First-principles data

We ran PET-OMat-S (machine-learned potential) on In4GaP3As2 (Imm2) and found that its conventional cell volume is 527.3 Å³ and its number of formula units Z is 2.
We ran r2SCAN on La4Zn5P (Pmmn) and found that its conventional cell volume (40 atoms) is 1009 Å³.
When Sc2Ni4GaGe3 (P-4m2) is calculated with r2SCAN, the conventional cell volume is 147.2 Å³ and the number of formula units Z is 1.
We ran r2SCAN on beta-AlF3 and found that its conventional cell volume (Z = 12) is 585.6 Å³ and its volume per atom is 12.20 Å³.